Calculated properties

With r2SCAN+rVV10, we obtain for Cl2CsF2In [No. 123] a volume of the conventional unit cell (Z = 1) of 150.1 Å³.
Calculations on marcasite iron(II) disulfide with PET-OMAD-S+D3(BJ) (machine-learned potential) yield a volume of the conventional unit cell of 75.94 Å³, a number of atoms in the cell of 6 and a volume per atom of 12.66 Å³.
With r2SCAN+U, we obtain for CoMg24Ni7O32 [No. 221] a cell volume (Z = 1) of 591.4 Å³.
With DFT (r2SCAN), we obtain for Ag3BaIn2 [No. 63] a unit cell volume (Z = 4) of 613.7 Å³.
Calculations on Co2Ge2Sm [No. 139] with DFT-PBEsol yield a conventional cell volume of 156.5 Å³ and a number of formula units Z of 2.
With r2SCAN+rVV10, we obtain for cesium nitrite [No. 38] a unit cell volume of 157.0 Å³ and a number of formula units Z of 2.
Calculations on ordered Sc0.25In0.5Al0.25N [No. 47] with PET-OMat-S (machine-learned potential) yield a cell volume V of 93.02 Å³, a number of atoms in the cell of 8 and a volume per atom of 11.63 Å³.
With DFT (r2SCAN), we obtain for zinc peroxide [No. 141] a unit cell volume (12 atoms) of 140.4 Å³ and a volume per atom of 11.70 Å³.
With DFT-PBEsol, we obtain for Ag2AlBS4 [No. 5] (remark: doubtful: it relaxed to a cell whose proportions differ from the given one's by over 8%) a unit cell volume (Z = 2) of 289.9 Å³.
Calculations on Sn4PbGeSi2 [Cm] with DFT (LDA) yield a volume of the conventional unit cell of 449.4 Å³ and a number of atoms in the cell of 16.
With r2SCAN+rVV10, we obtain for Ag2Ga2Se3Te [No. 5] a cell volume of 413.0 Å³ and a number of formula units Z of 2.
With r2SCAN+rVV10, we obtain for BrNY [No. 12] a unit-cell volume of 246.8 Å³, a number of formula units Z of 4 and a volume per atom of 20.57 Å³.
Calculations on MgRh2Y2 [No. 71] with DFT-PBEsol yield a conventional cell volume of 202.7 Å³ and a number of atoms in the cell of 10.
With DFT-PBE, we obtain for boron carbide (B13C2) a unit cell volume (hexagonal axes, 45 atoms) of 335.8 Å³.
With PET-OMAD-S (machine-learned potential), we obtain for AlLa2PtSi2 [No. 44] a unit cell volume (Z = 2) of 263.5 Å³.
Calculations on CaTiF6 [Fm-3m] with DFT (r2SCAN) yield a unit-cell volume of 559.7 Å³, a number of formula units Z of 4 and a volume per atom of 17.49 Å³.
Calculations on ordered PbS0.25Se0.5Te0.25 [No. 69] with DFT-PBEsol yield a unit-cell volume (32 atoms) of 925.1 Å³.
Calculations on Al5Ta [No. 182] with DFT-PBEsol yield a volume of the conventional unit cell (12 atoms) of 191.4 Å³.
With r2SCAN+rVV10, we obtain for BrPaSe [No. 59] a unit-cell volume of 179.2 Å³ and a number of atoms in the cell of 6.
Calculations on Ga2MgSeTe3 [No. 1] with DFT-PBEsol yield a unit cell volume (Z = 1) of 208.7 Å³.
With r2SCAN+rVV10, we obtain for cadmium indium selenide [No. 121] a unit-cell volume of 796.9 Å³ and a number of atoms in the cell of 28.
With PET-OMAD-S (machine-learned potential), we obtain for Ga5In2PSb6 [No. 160] a volume of the conventional unit cell (hexagonal axes, Z = 3) of 1215 Å³ and a volume per atom of 28.93 Å³.
With r2SCAN+SOC, we obtain for F3MgTl fluoroperovskite a cell volume (Z = 1) of 67.84 Å³ and a volume per atom of 13.57 Å³.
Calculations on AlHfNi [No. 189] with DFT-PBE yield a unit cell volume (Z = 3) of 141.4 Å³.